First-principles data

With DFT (r2SCAN), we obtain for Y6TeO12 (No. 148) a lowest optical phonon at the zone centre (negative if imaginary) of 119.0 cm⁻¹. With r2SCAN+rVV10 with HSE06 band edges, we obtain for the HfW2 (111)/InSb (111)A interface (remark: this method failed a lab check: a barrier's change between two metals on one substrate) an electron barrier of -0.02 eV. With rVV10, we obtain for CrSeI (No. 11) (remark: without LO-TO splitting) a highest zone-center phonon frequency of 260 cm-1. With r2SCAN+rVV10 with HSE06 band edges, we obtain for a film of Na2S (111) on Sb2Se3 (100) a valence offset (film less substrate) of 0.06 eV and a conduction offset (film less substrate) of 2.30 eV. With r2SCAN+rVV10, we obtain for R-3m Ca2AsI(10-11) on C2/c CaAl4O7(11-1) a shortest distance across of 2.26 Å. Calculations on XA-type Fe2CoSi(1 1 0) with DFT (r2SCAN) yield a surface energy of 2.31 J/m2. Calculations on a random alloy of V0.25Zr0.75O2 (No. 14) with DFT (r2SCAN) yield a volume of 11.3 Å³/atom. Calculations on TiMoCAs (No. 187) with r2SCAN-L yield a volume of 13.3 Å³/atom. With DFT (r2SCAN), we obtain for YNi4Au8 (No. 139) (remark: metallic, and in good metals electrons carry most of the heat) a bulk over shear modulus of 3.36, a longitudinal sound speed of 3.64 km/s, a transverse sound speed of 1.68 km/s, a mean sound speed of 1.89 km/s, a Debye temperature of 222 K and a minimum lattice thermal conductivity of 0.61 W/(m K). Calculations on CaLaPdAg (Amm2) with PBEsol+SOC (remark: doubtful: it includes the strain energy of another functional's geometry) yield a formation energy of -0.50 eV/atom. With DFT (r2SCAN), we obtain for Li2PbCdF8 (No. 65) an energy above hull of 73 meV/atom, a cohesive energy of 3.70 eV/atom, a density of 5.22 g/cm³ and a formation energy with spin-orbit coupling of -2.503 eV/atom. In experiments on YCl3·6H2O (P2/c), the formation enthalpy is -691.3 kcal/mol for YCl3(H2O)6 (298.15 K). Calculations on YCl3·6H2O (No. 13) with r2SCAN+rVV10 yield a formation energy of -1.42 eV/atom. With r2SCAN+rVV10, we obtain for Fr5KBr6 (C2/m) a mean Bader basin volume (Fr) of 45.9 Å³, a mean Bader basin volume (K) of 23.9 Å³ and a mean Bader basin volume (Br) of 48.6 Å³. Calculations on Ra3In2O5Cl2 (No. 139) with DFT (r2SCAN) yield an electron mass (in the ab plane) of 0.23 m_e and an electron mass (along c) of 0.55 m_e. Calculations on MnTiTe4 (No. 10) with r2SCAN+rVV10 yield a site moments (Mn) of 3.66 μB and a site moments (Ti) of 0.14 μB. With hybrid DFT (HSE06), we obtain for the neutral Ni vacancy in Na2NiO2 (No. 36) (30-atom cell) (remark: doubtful) a calculated widest gap near the Fermi level of 1.255 eV. Calculations on PbHg6Te7 (No. 160) with DFT (PBEsol) yield a formation energy of -0.13 eV/atom. Calculations on Ca2Cu3Si2 (C2/m) with DFT (r2SCAN) yield a plasma frequency of 4.03 eV, a rms Fermi velocity of 5.21 ×10⁵ m/s, a resistivity times mean free path of 16.9 ×10⁻¹⁶ Ω m², a lowest plasma frequency of 3.06 eV, a highest plasma frequency of 4.69 eV and a resistivity times mean free path along best axis of 13.5 ×10⁻¹⁶ Ω m². Calculations on SrAsS3 (No. 1) with r2SCAN+rVV10 yield a mean Bader basin volume (Sr) of 19.9 Å³, a mean Bader basin volume (As) of 18.2 Å³ and a mean Bader basin volume (S) of 32.4 Å³. Calculations on CaMnBi2 (P4/nmm) with DFT (r2SCAN) yield a net magnetic moment of 0.00 μB/atom. Calculations on SiSe2 (silicon diselenide) (No. 14) (-3% uniaxial strain along [010]) with DFT (PBEsol) yield an energy relative to the unstrained cell of 1.179 meV/atom and a uniaxial stress, positive in tension of -0.477 GPa. In experiments on unstrained GaAs (F-43m), the thermal conductivity is 0.46 W/(cm K), or 46 W/(m K) (high resistivity). With DFT (r2SCAN), we obtain for wurtzite GaAs (P63mc) (-1.5% biaxial strain in the (11-20) plane) a lattice thermal conductivity across the c axis at 300 K of 40.92 W/(m K). With r2SCAN+rVV10, we obtain for (HfO2)0.667(Lu2O3)0.333 glass (remark: a learned potential made the glass) a density of 9.20 g/cm³. With r2SCAN+rVV10, we obtain for HfGeS3 (No. 62) an isochoric specific heat at 298 K of 0.327 J/(g K). Calculations on C11H14ClNO3S (P-1) with r2SCAN+rVV10 yield a field gradient Vzz (N) of -8.63 ×10²¹ V/m², a field gradient's asymmetry (N) of 0.42, a quadrupole coupling size (N) of 4.27 MHz, a highest NQR line (N) of 3.65 MHz, a field gradient Vzz (S) of 5.38 ×10²¹ V/m² and a field gradient's asymmetry (S) of 0.12. Calculations on InGeS (No. 129) with hybrid DFT (HSE06) yield a formation energy of -0.03 eV/atom. Calculations on Sc6GeC2S3 (No. 12) with DFT (r2SCAN) yield a bulk modulus of 109 GPa. With r2SCAN+U, we obtain for LaCr3(BO3)4 (lanthanum chromium borate) (No. 155) an effective density of valence states at 300 K of 1.9e+20 per cm³, a distance to the next valence band of its spin of 0.09 eV and a distance to the valence top of the other spin of 0.73 eV. Calculations on a dilute As solute in TiAl3 (titanium trialuminide) (No. 139) with DFT (r2SCAN) (remark: it replaces Al) yield a heat of solution at saturation of 0.87 eV and a change of volume of -1.2 Å³ per solute atom. With DFT (r2SCAN), we obtain for CdSnSSe (No. 25) a density of states within about 0.2 eV of the Fermi level of 0.189 states/eV per atom. Calculations on Y4BiSb2Se (No. 10) with r2SCAN+rVV10 yield an elastic constant (C46) of 19.7 GPa. Calculations on La12ScCo7 (No. 148) with DFT (r2SCAN) yield a states at the Fermi level of 0.89 per eV per atom.